DFT results

| compound | symmetry | method | remark | result |
|---|---|---|---|---|
| germanium(IV) oxide (GeO2) | Pna2_1, orthorhombic | ωB97X | - | unit-cell volume (12 atoms) 190.7 Å³ |
| Ta3VC4 | P2_1/m, monoclinic | PET-OMAD-S (machine-learned potential) | - | cell volume V 167.0 Å³; number of formula units Z 2; volume per atom 10.44 Å³ |
| Ag2TiSeTe2 | Cmc2_1, orthorhombic | GGA-PBEsol | - | cell volume 665.1 Å³; number of atoms in the cell 24; volume per atom 27.71 Å³ |
| ScGeSbTe4 | I-4m2, tetragonal | PET-MAD-S 1.6 (machine-learned potential) | - | cell volume V 427.6 Å³; number of formula units Z 2 |
| LiZnI7 | P1, triclinic | r²SCAN | - | unit cell volume (Z = 1) 370.6 Å³ |
| bismuth sesquioxide (Bi2O3) | C2/m, monoclinic | r2SCAN+D4 | - | unit cell volume 329.8 Å³; number of atoms in the cell 20 |
| AuGaS2 | I-42d, tetragonal | PET-MAD-S 1.6+D3(BJ) (machine-learned potential) | - | volume of the unit cell 332.0 Å³; number of formula units Z 4; volume per atom 20.75 Å³ |
| Ca2TiSnO6 | I4/m, tetragonal | GGA-PBE | - | cell volume V (Z = 2) 244.0 Å³ |
| Nb3C2 | R3m | PET-OMAD-S (machine-learned potential) | - | unit cell volume (hexagonal axes, 15 atoms) 191.7 Å³; volume per atom 12.78 Å³ |
| Zn3SSe2 | P31m, trigonal | r²SCAN | - | unit cell volume (Z = 2) 259.9 Å³ |
| TiVPd4 | C2/m, monoclinic | GGA-PBEsol | doubtful: it relaxed to a cell whose proportions differ from the given one's by over 8% | volume of the conventional unit cell (Z = 2) 171.3 Å³ |
| TiNbAl6 | Cmmm, orthorhombic | r²SCAN | - | unit-cell volume 251.5 Å³; number of formula units Z 2 |
| arsenious oxide (As2O3) | P2_1/c, monoclinic | PET-OMAD-S+D3(BJ) (machine-learned potential) | doubtful | unit cell volume (Z = 8) 597.5 Å³ |
| cubic pyrochlore lead pyrotantalate | - | MACE-MPA-0 (machine-learned potential) | - | unit-cell volume 1261 Å³; number of atoms in the cell 88; volume per atom 14.33 Å³ |
| WRu3 | R-3m, rhombohedral | GGA-PBEsol | - | conventional cell volume (hexagonal axes) 170.2 Å³; number of atoms in the cell 12; volume per atom 14.19 Å³ |
| Sr2N | R-3m | rev-vdW-DF2 | - | conventional cell volume (hexagonal axes) 259.8 Å³; number of formula units Z 3 |
| K3TaSe3Te | Cmc2_1, orthorhombic | HSE | - | volume of the unit cell (Z = 4) 1130 Å³ |
| GaAlO3 | Pna2_1, orthorhombic | r²SCAN | - | volume of the unit cell 384.4 Å³; number of formula units Z 8 |
| ScAuZnAl | F-43m, cubic | GGA-PBEsol | - | unit-cell volume (16 atoms) 265.5 Å³ |
| cobalt monoboride (CoB) | I4_1/amd, tetragonal | r²SCAN | - | unit cell volume (Z = 8) 122.7 Å³; volume per atom 7.670 Å³ |
| SrInAlSe4 | P4/nbm, tetragonal | GGA-PBEsol | - | unit cell volume 388.4 Å³; number of formula units Z 2 |
| CSi7 | Pmm2, orthorhombic | r²SCAN | - | cell volume 138.2 Å³; number of atoms in the cell 8; volume per atom 17.27 Å³ |
| Co3GaC | Pm-3m, cubic | r²SCAN | - | cell volume V (5 atoms) 51.80 Å³ |
| VCr3Al | Cm, monoclinic | r²SCAN | - | cell volume V (Z = 2) 134.3 Å³ |
| Ta | Im-3m | r²SCAN | - | unit cell volume (2 atoms) 36.17 Å³ |
| tin(IV) oxide (SnO2) | Fd-3m, cubic | PET-OMat-S (machine-learned potential) | - | volume of the unit cell (Z = 16) 744.3 Å³ |
| Ni2InSn | Fm-3m | optB88-vdW | - | volume of the unit cell 257.1 Å³; number of atoms in the cell 16 |
| Th6Si2P | I4/mcm, tetragonal | r²SCAN | - | unit cell volume 970.2 Å³; number of formula units Z 4 |
| BiMg8RhSn14O40 | Pm | r²SCAN | - | unit cell volume (Z = 1) 833.3 Å³ |
| MgScGa2 | P4/mmm | GGA-PBEsol | - | cell volume 70.46 Å³; number of atoms in the cell 4; volume per atom 17.62 Å³ |
| MgLaNi2Sb2 | P-3m1 | MS0 | - | cell volume (Z = 1) 118.8 Å³ |
| YTh3N4 | Pm-3m, cubic | DFT-LDA | - | unit-cell volume (8 atoms) 128.9 Å³; volume per atom 16.11 Å³ |